r²SCAN run on Li14P2O3N6 [P-3] finished: S_vib at 50 K = 2 J/(mol K), S_vib at 100 K = 32 J/(mol K), S_vib at 200 K = 152 J/(mol K), S_vib at 298 K = 292 J/(mol K), S_vib at 600 K = 635 J/(mol K), S_vib at 1000 K = 930 J/(mol K)
r²SCAN run on KNaSi2O5 [P21/c] finished: S_vib at 50 K = 12.6 J/(mol K), S_vib at 100 K = 46.8 J/(mol K), S_vib at 200 K = 115.2 J/(mol K), S_vib at 298 K = 171.0 J/(mol K), S_vib at 600 K = 295.2 J/(mol K), S_vib at 1000 K = 400.5 J/(mol K)
r²SCAN+U run on MoO(SO4) [P-1] finished: S_vib at 50 K = 8.4 J/(mol K), S_vib at 100 K = 30.1 J/(mol K), S_vib at 200 K = 76.3 J/(mol K), S_vib at 298 K = 116.9 J/(mol K), S_vib at 600 K = 210.0 J/(mol K), S_vib at 1000 K = 290.5 J/(mol K)
r²SCAN+U run on ZnCoAl4O8 (zinc cobalt aluminum oxide) [F-43m] finished: S_vib at 50 K = 4 J/(mol K), S_vib at 100 K = 25 J/(mol K), S_vib at 200 K = 99 J/(mol K), S_vib at 298 K = 181 J/(mol K), S_vib at 600 K = 377 J/(mol K), S_vib at 1000 K = 543 J/(mol K)
r²SCAN run on tetragonal praseodymium orthovanadate (PrVO4) [I41/amd] finished: S_vib at 50 K = 8.4 J/(mol K), S_vib at 100 K = 32.4 J/(mol K), S_vib at 200 K = 82.8 J/(mol K), S_vib at 298 K = 123.0 J/(mol K), S_vib at 600 K = 211.2 J/(mol K), S_vib at 1000 K = 283.2 J/(mol K)
r²SCAN+rVV10 run on cadmium indium selenide (CdIn2Se4) [P-42m] finished: S_vib at 50 K = 52.5 J/(mol K), S_vib at 100 K = 121.8 J/(mol K), S_vib at 200 K = 222.6 J/(mol K), S_vib at 298 K = 287.7 J/(mol K), S_vib at 600 K = 407.4 J/(mol K), S_vib at 1000 K = 495.6 J/(mol K)
r²SCAN run on xenotime erbium orthophosphate (ErPO4) finished: S_vib at 50 K = 5.4 J/(mol K), S_vib at 100 K = 22.8 J/(mol K), S_vib at 200 K = 63.0 J/(mol K), S_vib at 298 K = 97.8 J/(mol K), S_vib at 600 K = 178.8 J/(mol K), S_vib at 1000 K = 248.4 J/(mol K)
r²SCAN+U run on Cs2KMnF6 [I4/mmm] finished: S_vib at 50 K = 50 J/(mol K), S_vib at 100 K = 129 J/(mol K), S_vib at 200 K = 251 J/(mol K), S_vib at 298 K = 337 J/(mol K), S_vib at 600 K = 502 J/(mol K), S_vib at 1000 K = 627 J/(mol K)
r²SCAN+U run on MnGaIrO6 (manganese gallium iridium oxide) [C2/c] finished: S_vib at 50 K = 7.2 J/(mol K), S_vib at 100 K = 31.5 J/(mol K), S_vib at 200 K = 93.6 J/(mol K), S_vib at 298 K = 152.1 J/(mol K), S_vib at 600 K = 284.4 J/(mol K), S_vib at 1000 K = 393.3 J/(mol K)
r²SCAN run on chalcopyrite Ga2AsP [I-42d] finished: S_vib at 50 K = 10.4 J/(mol K), S_vib at 100 K = 35.2 J/(mol K), S_vib at 200 K = 81.2 J/(mol K), S_vib at 298 K = 115.2 J/(mol K), S_vib at 600 K = 181.2 J/(mol K), S_vib at 1000 K = 231.2 J/(mol K)
r²SCAN run on KBaPO4 [Pnma] finished: S_vib at 50 K = 17.5 J/(mol K), S_vib at 100 K = 56.7 J/(mol K), S_vib at 200 K = 120.4 J/(mol K), S_vib at 298 K = 168.0 J/(mol K), S_vib at 600 K = 268.1 J/(mol K), S_vib at 1000 K = 351.4 J/(mol K)
r²SCAN+U run on ZnMnTi(PO4)3 [Cc] finished: S_vib at 50 K = 23 J/(mol K), S_vib at 100 K = 77 J/(mol K), S_vib at 200 K = 196 J/(mol K), S_vib at 298 K = 301 J/(mol K), S_vib at 600 K = 542 J/(mol K), S_vib at 1000 K = 751 J/(mol K)
r²SCAN+rVV10 run on Rb2As3 (rubidium arsenide) [Fmmm] finished: S_vib at 50 K = 51.0 J/(mol K), S_vib at 100 K = 109.5 J/(mol K), S_vib at 200 K = 185.0 J/(mol K), S_vib at 298 K = 232.0 J/(mol K), S_vib at 600 K = 318.0 J/(mol K), S_vib at 1000 K = 381.0 J/(mol K)
r²SCAN run on Ca3UO6 [R-3] finished: S_vib at 50 K = 11 J/(mol K), S_vib at 100 K = 46 J/(mol K), S_vib at 200 K = 133 J/(mol K), S_vib at 298 K = 207 J/(mol K), S_vib at 600 K = 362 J/(mol K), S_vib at 1000 K = 485 J/(mol K)
r²SCAN run on CaNbO3 (calcium niobium oxide) [Pnma] finished: S_vib at 50 K = 4.0 J/(mol K), S_vib at 100 K = 21.0 J/(mol K), S_vib at 200 K = 63.5 J/(mol K), S_vib at 298 K = 100.0 J/(mol K), S_vib at 600 K = 177.0 J/(mol K), S_vib at 1000 K = 238.0 J/(mol K)
r²SCAN run on BaZrSi2O7 [P21/c] finished: S_vib at 50 K = 15 J/(mol K), S_vib at 100 K = 52 J/(mol K), S_vib at 200 K = 130 J/(mol K), S_vib at 298 K = 198 J/(mol K), S_vib at 600 K = 350 J/(mol K), S_vib at 1000 K = 480 J/(mol K)
r²SCAN run on Fe2C2N3H3F5 [C2/c] finished: S_vib at 50 K = 22 J/(mol K), S_vib at 100 K = 76 J/(mol K), S_vib at 200 K = 178 J/(mol K), S_vib at 298 K = 260 J/(mol K), S_vib at 600 K = 440 J/(mol K), S_vib at 1000 K = 598 J/(mol K)
r²SCAN+U run on Sr2AlVO5 [Ima2] finished: S_vib at 50 K = 9.9 J/(mol K), S_vib at 100 K = 42.3 J/(mol K), S_vib at 200 K = 116.1 J/(mol K), S_vib at 298 K = 179.1 J/(mol K), S_vib at 600 K = 314.1 J/(mol K), S_vib at 1000 K = 423.0 J/(mol K)
r²SCAN run on Ni20Al3B6 [Fm-3m] finished: S_vib at 50 K = 23 J/(mol K), S_vib at 100 K = 136 J/(mol K), S_vib at 200 K = 412 J/(mol K), S_vib at 298 K = 635 J/(mol K), S_vib at 600 K = 1093 J/(mol K), S_vib at 1000 K = 1450 J/(mol K)
r²SCAN run on Ni20Ga3B6 (nickel gallium boride) [Fm-3m] finished: S_vib at 50 K = 35 J/(mol K), S_vib at 100 K = 165 J/(mol K), S_vib at 200 K = 455 J/(mol K), S_vib at 298 K = 684 J/(mol K), S_vib at 600 K = 1146 J/(mol K), S_vib at 1000 K = 1505 J/(mol K)
r²SCAN+U run on NaVO2 (sodium vanadium oxide) [C2/m] finished: S_vib at 50 K = 1.6 J/(mol K), S_vib at 100 K = 11.2 J/(mol K), S_vib at 200 K = 41.2 J/(mol K), S_vib at 298 K = 69.6 J/(mol K), S_vib at 600 K = 130.4 J/(mol K), S_vib at 1000 K = 179.6 J/(mol K)
r²SCAN run on zirconium molybdate phosphate (Zr2MoO4(PO4)2) [Pbcn] finished: S_vib at 50 K = 29 J/(mol K), S_vib at 100 K = 90 J/(mol K), S_vib at 200 K = 216 J/(mol K), S_vib at 298 K = 320 J/(mol K), S_vib at 600 K = 552 J/(mol K), S_vib at 1000 K = 751 J/(mol K)
r²SCAN+U run on AlWO4 (aluminum tungsten oxide) [P21/c] finished: S_vib at 50 K = 3.6 J/(mol K), S_vib at 100 K = 16.8 J/(mol K), S_vib at 200 K = 53.4 J/(mol K), S_vib at 298 K = 90.0 J/(mol K), S_vib at 600 K = 175.2 J/(mol K), S_vib at 1000 K = 247.2 J/(mol K)
r²SCAN run on Y2PtSi3 (yttrium platinum silicide) [P6/mmm] finished: S_vib at 50 K = 15.6 J/(mol K), S_vib at 100 K = 55.8 J/(mol K), S_vib at 200 K = 126.6 J/(mol K), S_vib at 298 K = 177.0 J/(mol K), S_vib at 600 K = 275.4 J/(mol K), S_vib at 1000 K = 350.4 J/(mol K)
r²SCAN+rVV10 run on KPrTe4 (potassium praseodymium telluride) [P4/nbm] finished: S_vib at 50 K = 52.8 J/(mol K), S_vib at 100 K = 126.6 J/(mol K), S_vib at 200 K = 220.8 J/(mol K), S_vib at 298 K = 278.4 J/(mol K), S_vib at 600 K = 381.6 J/(mol K), S_vib at 1000 K = 457.8 J/(mol K)
r²SCAN run on Gd5As2O10I [C2/m] finished: S_vib at 50 K = 43 J/(mol K), S_vib at 100 K = 139 J/(mol K), S_vib at 200 K = 315 J/(mol K), S_vib at 298 K = 452 J/(mol K), S_vib at 600 K = 734 J/(mol K), S_vib at 1000 K = 956 J/(mol K)
r²SCAN run on Cu2BeSnS4 (copper beryllium tin sulfide) [I-42m] finished: S_vib at 50 K = 24.0 J/(mol K), S_vib at 100 K = 72.0 J/(mol K), S_vib at 200 K = 157.6 J/(mol K), S_vib at 298 K = 223.2 J/(mol K), S_vib at 600 K = 352.8 J/(mol K), S_vib at 1000 K = 452.8 J/(mol K)
r²SCAN run on hexagonal perovskite Ba3TmRu2O9 finished: S_vib at 50 K = 34 J/(mol K), S_vib at 100 K = 114 J/(mol K), S_vib at 200 K = 258 J/(mol K), S_vib at 298 K = 370 J/(mol K), S_vib at 600 K = 604 J/(mol K), S_vib at 1000 K = 789 J/(mol K)
r²SCAN run on CsH3P2O6 [P-1] finished: S_vib at 50 K = 37 J/(mol K), S_vib at 100 K = 84 J/(mol K), S_vib at 200 K = 160 J/(mol K), S_vib at 298 K = 220 J/(mol K), S_vib at 600 K = 356 J/(mol K), S_vib at 1000 K = 484 J/(mol K)
r²SCAN+rVV10 run on In3AsSe3 [Cm] finished: S_vib at 50 K = 55.3 J/(mol K), S_vib at 100 K = 123.9 J/(mol K), S_vib at 200 K = 223.3 J/(mol K), S_vib at 298 K = 288.4 J/(mol K), S_vib at 600 K = 407.4 J/(mol K), S_vib at 1000 K = 495.6 J/(mol K)
r²SCAN run on GdCuOSe [P4/nmm] finished: S_vib at 50 K = 19.6 J/(mol K), S_vib at 100 K = 53.2 J/(mol K), S_vib at 200 K = 102.8 J/(mol K), S_vib at 298 K = 137.6 J/(mol K), S_vib at 600 K = 203.6 J/(mol K), S_vib at 1000 K = 253.6 J/(mol K)
r²SCAN run on MgTi3N (magnesium titanium nitride) [Pm-3m] finished: S_vib at 50 K = 4.0 J/(mol K), S_vib at 100 K = 23.5 J/(mol K), S_vib at 200 K = 70.5 J/(mol K), S_vib at 298 K = 109.0 J/(mol K), S_vib at 600 K = 187.5 J/(mol K), S_vib at 1000 K = 249.5 J/(mol K)